{"formula": "Fe2In3O7Sn3", "sg": "R3m, rhombohedral", "xc": "r2SCAN+rVV10", "net magnetization [Bohr magnetons per atom]": 0.33}
{"formula": "BeFe2Ni3", "sg": "P4/mmm, tetragonal", "xc": "r²SCAN", "remark": "the magnetic order is undecided", "net magnetization [Bohr magnetons per atom]": 1.17}
{"formula": "BLaN2", "sg": "P21, monoclinic", "xc": "r²SCAN", "net magnetization [Bohr magnetons per atom]": 0.00}
{"formula": "GeHNiYb", "sg": "P4/nmm, tetragonal", "xc": "GGA-PBEsol", "net magnetization [Bohr magnetons per atom]": 0.00}
{"formula": "Br3IInK", "sg": "Cc, monoclinic", "xc": "r2SCAN+rVV10", "net magnetization [Bohr magnetons per atom]": 0.00}
{"formula": "NbS2Cl2", "sg": "C2/c", "xc": "r2SCAN+rVV10", "net magnetization [Bohr magnetons per atom]": 0.00}
{"formula": "PtO2", "sg": "C2/m", "xc": "r²SCAN", "net magnetization [Bohr magnetons per atom]": 0.00}
{"formula": "calcium carbonate", "sg": "P6322, hexagonal", "xc": "r²SCAN", "net magnetization [Bohr magnetons per atom]": 0.00}
{"formula": "Bi2Ti2SnAs2O12", "sg": "R3", "xc": "r²SCAN", "net magnetization [Bohr magnetons per atom]": 0.00}
{"formula": "Ni3O4", "sg": "Cmmm, orthorhombic", "xc": "r2SCAN+U+rVV10", "net magnetization [Bohr magnetons per atom]": 0.00}
{"formula": "F6GeHg3O2", "sg": "P-3m1, trigonal", "xc": "r2SCAN+rVV10", "net magnetization [Bohr magnetons per atom]": 0.00}
{"formula": "AgInMg2", "sg": "Fm-3m, cubic", "xc": "r²SCAN", "net magnetization [Bohr magnetons per atom]": 0.00}